Na$_2$MgSnS$_4$ in I-42m; r²SCAN; ρ$_{calc}$: 2.54 g/cm^3; energy relative to competing phases: 66 meV per atom; E$_{coh}$: 3.50 eV per atom
Ca2AlTaO6 in P21/c; r²SCAN; ρ$_{calc}$: 5.76 g/cm^3; energy relative to competing phases: -31 meV per atom; E$_{coh}$: 6.64 eV per atom
Na6MgO4 in P63mc; r²SCAN; ρ$_{calc}$: 2.62 g/cm^3; energy relative to competing phases: 13 meV per atom; E$_{coh}$: 3.41 eV per atom
antimony(III) bromide in R-3; r2SCAN+rVV10; ρ$_{calc}$: 4.26 g/cm^3; energy relative to competing phases: 13 meV per atom; E$_{coh}$: 2.46 eV per atom [expt.: SbBr3 (phase not stated): density 4.35 g/cm³ (298 K), cohesive energy 2.25 eV per atom (heats of formation)]
Ti$_6$Co$_{16}$Si$_7$ in R-3m; r²SCAN; ρ$_{calc}$: 7.09 g/cm^3; energy relative to competing phases: 15 meV per atom; E$_{coh}$: 5.29 eV per atom; density of states at the Fermi energy: 0.28 per eV per atom
ScTa$_2$Au$_2$ in I4/mmm; r²SCAN; ρ$_{calc}$: 14.27 g/cm^3; energy relative to competing phases: 280 meV per atom; E$_{coh}$: 5.60 eV per atom; density of states at the Fermi energy: 0.83 per eV per atom
ordered LiBa$_{0.5}$Ca$_{0.5}$H$_3$ in P4/mmm; r2SCAN+rVV10; ρ$_{calc}$: 2.98 g/cm^3; E$_{coh}$: 2.77 eV per atom
Hf3Ta2Si3N in P63/mcm; r²SCAN; ρ$_{calc}$: 12.00 g/cm^3; E$_{coh}$: 7.06 eV per atom; density of states at the Fermi energy: 0.49 per eV per atom
Ra$_2$MgMoO$_6$ in P-3m1; r2SCAN+rVV10; ρ$_{calc}$: 7.26 g/cm^3; energy relative to competing phases: 151 meV per atom; E$_{coh}$: 5.54 eV per atom
Ba$_3$Fe$_2$O$_5$Br$_2$ in I2$_1$3; r2SCAN+rVV10; ρ$_{calc}$: 5.02 g/cm^3; energy relative to competing phases: -22 meV per atom; E$_{coh}$: 5.27 eV per atom
Mo$_2$TcAl$_2$Si$_4$ in C222; GGA-PBEsol; ρ$_{calc}$: 6.23 g/cm^3; density of states at the Fermi energy: 0.30 per eV per atom
CsCuTe$_4$ in Pnnm; r2SCAN+rVV10; ρ$_{calc}$: 5.42 g/cm^3; energy relative to competing phases: 23 meV per atom; E$_{coh}$: 2.87 eV per atom; density of states at the Fermi energy: 0.07 per eV per atom
Gd$_5$Si$_2$Sb$_2$ in Cmce; GGA-PBE; ρ$_{calc}$: 7.51 g/cm^3; energy relative to competing phases: -14 meV per atom; E$_{coh}$: 4.60 eV per atom; density of states at the Fermi energy: 0.77 per eV per atom
Zr$_2$Cd in I4/mmm; r²SCAN; ρ$_{calc}$: 7.34 g/cm^3; energy relative to competing phases: -6 meV per atom; E$_{coh}$: 4.28 eV per atom; density of states at the Fermi energy: 0.87 per eV per atom
ScPt$_3$ in P6$_3$/mmc; GGA-PBE; ρ$_{calc}$: 16.21 g/cm^3; energy relative to competing phases: 34 meV per atom; E$_{coh}$: 6.19 eV per atom; density of states at the Fermi energy: 0.79 per eV per atom
FeGaAl in I4mm; r²SCAN; ρ$_{calc}$: 6.53 g/cm^3; energy relative to competing phases: 65 meV per atom; E$_{coh}$: 3.82 eV per atom; density of states at the Fermi energy: 0.03 per eV per atom